First-principles data

| Compound | Symmetry | System | Functional | Result |
|---|---|---|---|---|
| AgNiTe2 | R-3m | Co substituting for Ag, 1 in 7 | LDA | density of electronic states g(E) within roughly 0.4 eV on either side of the Fermi level 0.579 states/eV per atom |
| trigonal HfZr<sub>3</sub>Al<sub>2</sub>C<sub>2</sub> | P3m1, trigonal | neutral Al vacancy (VAl) (next to 6 Al and 6 Zr), supercell of 32 atoms | LDA | density of electronic states g(E) within roughly 0.4 eV on either side of the Fermi level 0.464 states/eV per atom |
| triclinic AgAu<sub>5</sub>In<sub>4</sub>Sb<sub>4</sub> | P-1, triclinic | +1.5% biaxial strain parallel to (100) | vdW-DF | density of electronic states g(E) within roughly 0.4 eV on either side of the Fermi level 0.385 states/eV per atom |
| trigonal TiPt<sub>3</sub>S<sub>4</sub>Se<sub>4</sub> | P3m1, trigonal | at 1 GPa | LDA | density of electronic states g(E) within roughly 0.4 eV on either side of the Fermi level 0.306 states/eV per atom |
| monoclinic Sr<sub>3</sub>Pd<sub>2</sub>As<sub>3</sub> | P2<sub>1</sub>/m, monoclinic | neutral Pd vacancy (VPd), supercell of 32 atoms | optB88-vdW | density of electronic states g(E) within roughly 0.4 eV on either side of the Fermi level 0.373 states/eV per atom |
| tetragonal Ta<sub>2</sub>Ag<sub>9</sub>Ni | I4/mmm, tetragonal | I4/mmm configuration, 67% heteroatomic pairs | HSE06 | density of electronic states g(E) within roughly 0.4 eV on either side of the Fermi level 0.452 states/eV per atom; spin polarization near the Fermi level 5.20 %; highest spin magnetic moment among all atomic sites 1.808 μ_B |
| orthorhombic Mn<sub>5</sub>B<sub>3</sub> | Fmmm, orthorhombic | substitutional P impurity at the B site (PB) (10-fold site), substituted fraction x = 1/12 | optPBE-vdW | density of electronic states g(E) within roughly 0.4 eV on either side of the Fermi level 0.867 states/eV per atom; spin polarization near the Fermi level 23.27 %; net magnetic moment of the simulation cell (spin only) 25.95 μ_B; highest spin magnetic moment among all atomic sites 1.404 μ_B |
| rhombohedral LaZrN<sub>2</sub> | R-3m, rhombohedral | substitutional C impurity at the N site (CN), substituted fraction x = 1/14 | PBEsol | density of electronic states g(E) within roughly 0.4 eV on either side of the Fermi level 0.268 states/eV per atom |
| rhombohedral VZrCN | R-3m, rhombohedral | - | PBEsol | density of electronic states g(E) within roughly 0.4 eV on either side of the Fermi level 0.475 states/eV per atom |
| orthorhombic FeCoPt<sub>2</sub> | Cmmm, orthorhombic | substitutional Ru impurity at the Fe site (RuFe), substituted fraction x = 1/8 | r²SCAN | density of electronic states g(E) within roughly 0.4 eV on either side of the Fermi level 0.653 states/eV per atom; spin polarization near the Fermi level -45.19 %; net magnetic moment of the simulation cell (spin only) 46.89 μ_B; highest spin magnetic moment among all atomic sites 3.407 μ_B |
| monoclinic Mo<sub>2</sub>Mn<sub>2</sub>VCo | C2/m, monoclinic | - | r²SCAN | density of electronic states g(E) within roughly 0.4 eV on either side of the Fermi level 1.128 states/eV per atom; arithmetic mean of the Voigt and Reuss shear moduli 118.1 GPa; E<sub>Hill</sub> 310.6 GPa; excess enthalpy over a mechanical mixture of R-3m Mo<sub>2</sub>Mn<sub>3</sub>Co and R-3m Mo<sub>2</sub>V<sub>3</sub>Co -44.35 meV atom⁻¹; ν (Hill average) 0.315; isotropic aggregate V<sub>P</sub> 6.911 km/s |
| tetragonal Pd<sub>2</sub>AuZn<sub>3</sub> | P4/mmm, tetragonal | substitutional Ag impurity at the Pd site (AgPd), 12.5% Ag substitution | r²SCAN | density of electronic states g(E) within roughly 0.4 eV on either side of the Fermi level 0.303 states/eV per atom |